First-principles data

1. triclinic Bi4Ta2O11 (P-1), tantalum-on-bismuth antisite (TaBi), 2i site at (0.25, 0.87, 0.02): HSE06 (remark: further charges may be stable) transition level ε(+2/0) measured from the VBM 3.16 eV, transition level ε(+2/0) measured down from the CBM 0.90 eV
2. YbMgGa4 (P-6m2): r2SCAN N(EF) 0.22 per eV per atom
3. monoclinic Ge3TeSe2 (P2_1/m): r²SCAN + spin-orbit coupling (remark: The undoped crystal's own electrons and holes change the coefficient by 10 μV/K or more up to 10¹⁸ per cm³ at 300 K, up to 10¹⁹ at 600 K and up to 10²⁰ at 900 K, and the second set's often at heavier doping and lower temperature too. Those values, of which some even have their sign reversed, hang on the gap, and on giving electrons and holes the same relaxation time. r2SCAN usually makes a gap too narrow. HSE06 gives these bands a gap of 0.42 eV) intrinsic σ/τ along the most conductive axis at room temperature 0.031 ×10¹⁸ per Ω m s, intrinsic σ/τ along the most conductive axis at 600 K 0.79 ×10¹⁸ per Ω m s, intrinsic σ/τ along the most conductive axis at 900 K 2.7 ×10¹⁸ per Ω m s, σ2/τ (undoped, 300 K) 0.030 ×10¹⁸ per Ω m s, σ2/τ (undoped, 600 K) 0.73 ×10¹⁸ per Ω m s, σ2/τ (undoped, 900 K) 2.6 ×10¹⁸ per Ω m s
4. monoclinic La3MgCo (C2/m): r2SCAN magnetic moment per atom 0.00 μB/atom
5. rhombohedral CaMgS2 (R-3m): a fit to the RPA's screening (on r²SCAN's bands) screening parameter μ 1.29 Å⁻¹
6. Ba2MgPuO6 (Fm-3m): r2SCAN hull distance 0.0 meV/atom, cohesive energy per atom 5.65 eV atom⁻¹, mass density 7.31 g/cm³, formation energy with SOC -3.092 eV atom⁻¹ [measured: formation enthalpy = -2995.8 kJ/mol (single crystal, 298.15 K)]
7. orthorhombic Hf3CO2 (Immm), (001)-plane biaxial strain: -2%: PBEsol minimum optical phonon frequency ω_min at the Γ point (imaginary modes negative) 90.61 cm⁻¹
8. orthorhombic lead bromide (100)/CaFe2O4-type strontium indate (001) junction: r²SCAN+rVV10 ideal work of separation 1.00 J m⁻², shortest nearest-neighbor distance across the interface 2.18 Å, interface dipole (ID) 0.83 eV
9. tetragonal CoFeN2 (P-4m2), double counting: fixed, bands: r2scan, kelvin: 600, wavelength: 5000: r²SCAN+DMFT at 600 K with no U on the anions and a fixed double counting, paramagnetic, from the conductivity under 0.5 eV plasma energy from the DMFT conductivity integrated up to 0.5 eV 5.47 eV
10. Ni2Rh9Ir (P4/mmm): r2SCAN ΔEf 0.01 eV atom⁻¹
11. monoclinic Sc2Pd3Al9 (C2/c): r2SCAN scandium site moment 0.23 Bohr magnetons
12. trigonal MgSnTeO6 (P321): r2SCAN average phonon frequency of the Mg atoms 285 cm⁻¹, average phonon frequency of the Sn atoms 211 cm⁻¹, average phonon frequency of the Te atoms 265 cm⁻¹, average phonon frequency of the O atoms 484 cm⁻¹
13. tetragonal YZr2Rh3 (P4/mmm): r2SCAN absorption cross section per unit volume of a small sphere in water from 400 to 700 nm 16 μm²/μm³, absorption cross section per unit volume of a small sphere in water from 700 to 1350 nm 7.0 μm²/μm³
14. tetragonal W3Ge2 (I4/mmm): r2SCAN mass density 15.11 g/cm³, E_compound − E_competing phases 94 meV/atom, cohesive energy per atom 6.24 eV atom⁻¹, D(EF) 0.28 per eV per atom
15. PtCoRh4Al6 (Amm2): PBEsol+DMFT maximum PM-phase persistent d-shell moment 0.223 Bohr magnetons, largest instantaneous d-shell magnetic moment 1.352 Bohr magnetons, quasiparticle mass renormalization 1.189
16. cubic Sc4PdZn3 (Im-3m): r2SCAN mean atomic volume 18.3 A^3/atom
17. monoclinic (AsF3)(BF3) (P2_1/c): r2SCAN magnetic moment per atom 0.00 μB/atom
18. orthorhombic MgNb2O4 (Pnnm), temperature: 300: Boltzmann equation in PET-MAD, on a structure that the potential relaxed and DFT didn't coherence (tunnelling) conductivity normalised to total κL at room temperature (BTE, MLIP force constants) 0.66 %, relative weight of the four-phonon channel in the scattering of phonons that carry heat, from MLIP-based Boltzmann transport at room temperature 2.9 %, κ-weighted median phonon MFP (MLIP, BTE, 300 K) 41.3 nm, κph(300 K) along a from Boltzmann transport with a machine-learned force field 31.85 W m-1 K-1, bb component of the lattice thermal conductivity tensor at room temperature (BTE with MLIP force constants) 9.00 W m-1 K-1, κL along c at room temperature (MLIP-BTE) 41.90 W m-1 K-1
19. SrCu4As2 (R-3m): r2SCAN ε′(633 nm) 8.6, imaginary part of the dielectric function at 633 nm 19
20. orthorhombic ZrAgB (Cmcm): r2SCAN unscreened Drude plasma energy 3.86 eV, smallest eigenvalue of the unscreened plasma frequency tensor 2.21 eV, lowest bulk plasmon energy 15.71 eV, solar absorptance αs (opaque) 47 %, daylight transmission at 10 nm thickness 28 %, width of the hyperbolic frequency range 0.00 eV
21. orthorhombic BiGa3O6 (Cmc2_1): r²SCAN+rVV10 mean atomic volume 12.8 A^3/atom
22. monoclinic Tl2ErBr5 (C2/c): r²SCAN+rVV10 electron effective mass for density of states calculations 1.5 m0, 300 K effective density of conduction-band states NC 4.6e+19 per cm³, spacing of the two lowest CBs 0.25 eV, hole effective mass mp* 2.9 m0, m*_DOS,h 7.0 m0, effective valence band density of states (300 K) 4.6e+20 per cm³
23. cubic Cs4KMg3F12 (Im-3m): r2SCAN saturation magnetization 0.035 T, degree of spin polarisation at the Fermi energy -99 %
24. orthorhombic Ga2Se3, electron transport: HSE06 + spin-orbit coupling peak relaxation-time-normalized power factor at room temperature with S at least 100 μV K⁻¹ in absolute value 1.7 ×10¹⁰ W/(m K² s), peak relaxation-time-normalized power factor at 600 K with S at least 100 μV K⁻¹ in absolute value 15 ×10¹⁰ W/(m K² s)
25. monoclinic TlZnAsO4 (P2_1): HSE06 electronic contribution to the dielectric constant 3.35, refractive index 1.83, birefringence 0.006, normal-incidence reflectivity from ε∞ 0.086, αel 11.8 Å³ per formula unit
26. tetragonal Ca2NiCoN2 (P4_2/mnm): HSE06 computed band gap Eg 0.82 eV
27. tetragonal FrAgO (I4/mmm): r²SCAN+rVV10 mean net atomic charge of Fr from Bader analysis 0.81 e, mean net atomic charge of Ag from Bader analysis 0.34 e, mean net atomic charge of O from Bader analysis -1.15 e
28. orthorhombic Ba2CaBi2 (Cmc2_1): r²SCAN+rVV10 and r²SCAN frequency of the most intense IR-active phonon 85 cm⁻¹, maximum IR mode intensity 161 km/mol, sum of IR intensities 691 km/mol, wavenumber of the highest-lying longitudinal polar phonon 203 cm⁻¹
29. orthorhombic TaGe9 (Cmmm): r2SCAN magnetic moment per atom 0.00 μB/atom
30. monoclinic BiScO4 (P2/c), electron transport: r²SCAN + spin-orbit coupling peak thermoelectric power factor per relaxation time at room temperature 4.8 ×10¹⁰ W/(m K² s), peak thermoelectric power factor per relaxation time at 600 K 16 ×10¹⁰ W/(m K² s), peak thermoelectric power factor per relaxation time at 900 K 30 ×10¹⁰ W/(m K² s)
31. tetragonal Sr2MnO3Cl (P4/nmm): HSE06 largest absolute integrated magnetization in any Mn atomic sphere 3.28 Bohr magnetons, largest absolute integrated magnetization in any O atomic sphere 0.15 Bohr magnetons
32. triclinic C3H10CaCl2N2O4 (P-1): HSE06 computed band gap Eg 6.68 eV